DFT results

Formula, Symmetry, System, Theory, Remark, Result
MgCoP₂O₇ (magnesium cobalt pyrophosphate), P1̄, -, HSE06, -, largest magnitude of the magnetisation integrated over one Co-centred atomic sphere 2.60 Bohr magnetons
TbNbO4, C2/c, -, HSE06, 4f levels left out, calculated min. direct gap 5.37 eV
W₂La₂Si₂C, C2/m, -, r2SCAN, -, unscreened Drude plasma energy 2.34 eV; smallest principal Drude plasma energy ħω_p 2.16 eV; first (lowest) plasmon energy 15.47 eV; solar energy absorption of an opaque layer 50 %; VLT (10 nm film) 26 %; width of the hyperbolic region 0.00 eV
CuAu-ordered AlGaN₂, -, -, HSE06, -, calculated band-gap energy 4.17 eV
In₂PdSr(110) slab, Cmcm, -, PET-MAD, -, machine learning force field (MLFF) energy of nondissociative H₂ adsorption at MLFF-relaxed geometries -0.15 eV
BaUO₄ (barium uranate), Pbcm, -, r2SCAN, -, shortest U–O bond length 1.90 angstrom; shortest Ba–O bond length 2.70 angstrom
Ba₂NO₆H₃, P6̄2m, -, r2SCAN, -, "2p orbital population per O atom (occupied states) 4.9; oxygen 2p band centre (filled states only, valence band top at zero) -2.34 eV"
GaNiDy₃Se₇, P6₃, "double counting: following, bands: r2scan, kelvin: 600", "r²SCAN+DMFT at 600 K with no U on the anions, paramagnetic", 4f levels left out; 4f moments left out, "E_g (DMFT, paramagnetic) 1.94 eV; largest PM-state long-lived site magnetic moment along one axis calculated with DMFT 1.75 Bohr magnetons; maximum instantaneous local moment along a single axis (DMFT) 1.83 Bohr magnetons"